r²SCAN with HSE06 band edges run on crystalline PtRu/a-Al2O3 (remark: a learned potential made the glass; doubtful) finished: E_F − E_v at the interface = 3.274 eV